First-principles data

formula; symmetry; system; theory; EST [eV]; trap level above the valence band edge [eV]; energy cost of the lattice distortion [eV]; barrier height for site-to-site hopping [eV]
low carnegieite (NaAlSiO₄); -; small hole polaron; r²SCAN; 0.91; 2.36; 1.45; 0.39
TiGe₂O₆; #15; small hole polaron; r²SCAN; 0.80; 2.44; 1.56; 0.36